Simulation summary

[DFT (r2SCAN)] MgTiPtGa [F-43m]: unscreened Drude ħω_p = 4.34 eV, lowest plasmon frequency = 14.26 eV, total solar absorptance of an opaque surface = 46 %, visible light transmittance of a 10 nm film = 34 %, mean imaginary dielectric constant ε₂ due to interband transitions at wavelengths of 800 to 2500 nm = 29
[DFT (r2SCAN)] La2GeSi [Cmc2_1, #36]: unscreened Drude ħω_p = 2.95 eV, smallest eigenvalue of the unscreened plasma frequency tensor = 2.51 eV, lowest plasmon frequency = 13.16 eV, total solar absorptance of an opaque surface = 52 %, visible light transmittance of a 10 nm film = 30 %, spectral extent of optical hyperbolicity = 0.00 eV
[DFT (r2SCAN)] lanthanum tantalum niobium nitride (La2TaNbN5) [Cmc2_1, #36]: unscreened Drude ħω_p = 1.88 eV, smallest eigenvalue of the unscreened plasma frequency tensor = 1.45 eV, lowest plasmon frequency = 13.52 eV, total solar absorptance of an opaque surface = 69 %, visible light transmittance of a 10 nm film = 65 %, spectral extent of optical hyperbolicity = 0.13 eV
[DFT (r2SCAN)] Ta3VB8 [P6/mmm]: unscreened Drude ħω_p = 6.74 eV, smallest eigenvalue of the unscreened plasma frequency tensor = 6.30 eV, plasmonic FOM (−Re ε/Im ε) at 633 nm = 0.90, total solar absorptance of an opaque surface = 25 %, visible light transmittance of a 10 nm film = 25 %, spectral extent of optical hyperbolicity = 0.00 eV